[r2SCAN+rVV10] LaI5 in P21/m: mean in-plane effective mass of holes mh* = 0.58 m_e